DFT results

orthorhombic Cu4ScY2Si4 (Immm, no. 71) / DFT (r2SCAN) / Re(ε) at 633 nm 4.6 / imaginary relative permittivity (2nk) at 633 nm 21
La2Pd4GaSb3 (P-4m2) / DFT (r2SCAN) / Re(ε) at 633 nm 0.07 / imaginary relative permittivity (2nk) at 633 nm 13
ScIn2Ga (P4/mmm) / DFT (r2SCAN) / Re(ε) at 633 nm -18 / imaginary relative permittivity (2nk) at 633 nm 32
tetragonal AlPd12Mg3 (P4/mmm, no. 123) / DFT (r2SCAN) / Re(ε) at 633 nm -5.4 / imaginary relative permittivity (2nk) at 633 nm 19
tetragonal Al4Ga2NiLa (P4/mmm, no. 123) / DFT (r2SCAN) / Re(ε) at 633 nm 4.0 / imaginary relative permittivity (2nk) at 633 nm 20
orthorhombic Pd2Ir3Y2B4 (Fmmm, no. 69) / DFT (r2SCAN) / Re(ε) at 633 nm 0.92 / imaginary relative permittivity (2nk) at 633 nm 18
orthorhombic Au2Cu2Pt (Cmmm, no. 65) / DFT (r2SCAN) / Re(ε) at 633 nm -8.1 / imaginary relative permittivity (2nk) at 633 nm 17
SrCaN (R3m) / r²SCAN+rVV10 / Re(ε) at 633 nm 6.3 / imaginary relative permittivity (2nk) at 633 nm 3.1